Computed values

1. In₀.₂₅Ga₀.₇₅As₀.₂₅Sb₀.₇₅/In₀.₁₂₅Al₀.₀₆₂₅Ga₀.₈₁₂₅As₀.₀₆₂₅Sb₀.₉₃₇₅, strained to GaSb (001): HSE06+SOC conduction-band offset (In₀.₁₂₅Al₀.₀₆₂₅Ga₀.₈₁₂₅As₀.₀₆₂₅Sb₀.₉₃₇₅ minus In₀.₂₅Ga₀.₇₅As₀.₂₅Sb₀.₇₅) 0.236 eV, valence-band offset (In₀.₂₅Ga₀.₇₅As₀.₂₅Sb₀.₇₅ minus In₀.₁₂₅Al₀.₀₆₂₅Ga₀.₈₁₂₅As₀.₀₆₂₅Sb₀.₉₃₇₅) -0.0326 eV, calculated Eg(In₀.₂₅Ga₀.₇₅As₀.₂₅Sb₀.₇₅) 0.323 eV, calculated Eg(In₀.₁₂₅Al₀.₀₆₂₅Ga₀.₈₁₂₅As₀.₀₆₂₅Sb₀.₉₃₇₅) 0.526 eV
2. Zr₃TiSe (Pm-3m): DFT (PBEsol) formation energy from the elements 0.0 eV per atom
3. TmMoO₄F (C2/m), fluorine-site vacancy (VF): DD-RSH-CAM (remark: further charges may be stable; 4f levels left out) (0/+1) charge transition level above the VBM 5.45 eV, (0/+1) charge transition level below the CBM 1.87 eV
4. AcRh₂Al₅ (Immm): r2SCAN meta-GGA DOS at the Fermi level (SOC included) 0.40 per eV per atom
5. Ca₆AgGa₂ (P4₂/mnm): r2SCAN meta-GGA plasma energy ħω_p 1.78 eV, rms Fermi velocity ⟨v_F²⟩^(1/2) 3.37 ×10⁵ m/s, product of electrical resistivity ρ and carrier mean free path λ 54.7 ×10⁻¹⁶ Ω m², minimum unscreened plasma frequency 1.33 eV, plasma frequency along the direction where it is highest 1.96 eV, resistivity scaling figure of merit ρλ for the best axis 47.2 ×10⁻¹⁶ Ω m²
6. KNaNpSe₃ (P2₁/m): r2SCAN+rVV10 shifted to the HSE06 gap index of refraction at 33° to the a-axis for a wavelength of 589 nm 2.48, refractive index for 589 nm light polarised at an angle of 12° to the b-axis 2.57, principal refractive index at 589 nm (axis inclined 34° to c) 3.03
7. TlCaCuCl₄ (P2₁/m): r2SCAN+rVV10 average Tl Bader charge 0.77 e, average Ca Bader charge 1.60 e, average Cu Bader charge 0.61 e, average Cl Bader charge -0.74 e
8. Ba₃Zn₅Sc₂O₁₁ (F-43m): r2SCAN meta-GGA average Ba Bader charge 1.55 e, average Zn Bader charge 1.24 e, average Sc Bader charge 2.09 e, average O Bader charge -1.36 e
9. ordered Sn₀.₅Si₀.₅O₂ (I4₁md): r2SCAN meta-GGA formation energy from the elements -2.2 eV per atom
10. PdCu₂Ga₈ (C2/m): r2SCAN meta-GGA reflectance at 450 nm 77 %, reflectance at 550 nm 79 %, reflectance at 633 nm 79 %, reflectance at 650 nm 79 %
11. PdCu₅Au₆ (Immm): r2SCAN meta-GGA formation energy from the elements -0.1 eV per atom
12. Fe₆IrSi (P4/mmm): r2SCAN meta-GGA Fe 3d partial density of states at the Fermi level per eV per Fe atom 0.80, Ir 5d partial density of states at the Fermi level per eV per Ir atom 0.38, Si 3p partial density of states at the Fermi level per eV per Si atom 0.25
13. FeGe(OH)₆ (P1): HSEsol calculated minimum direct band gap 3.41 eV
14. AgHg₂AlS₄ (I-42m), silicon at the aluminum position (SiAl): HSE06 hybrid DFT (0/+1) charge transition level above the VBM 1.57 eV, (0/+1) charge transition level below the CBM 0.00 eV
15. Zr₄CN₃ (R-3m), Sn at infinite dilution: r2SCAN meta-GGA solution energy of Sn relative to its pure element 3.77 eV, dissolution energy of tin at saturation 3.77 eV, Sn solute misfit volume ΔV 0.9 Å3
16. cesium sodium scandium chloride double perovskite, (001) plane strained biaxially by +2%: PET-MAD-S 1.6 (machine-learned potential) mean atomic volume 30 Å^3/atom